Computed values

r²SCAN with the gap of HSE06, with independent particles gives tetragonal Ba3Y2O6 (I4/mmm, No. 139) a largest principal static electronic refractive index n(0) of 1.97 and a WDD single-effective-oscillator energy Eo of 8.8 eV. r²SCAN with the gap of HSE06, with independent particles predicts that ZnBeSi2N4 (I-4) has a largest principal static electronic refractive index n(0) of 2.09 and a WDD single-effective-oscillator energy Eo of 10.4 eV.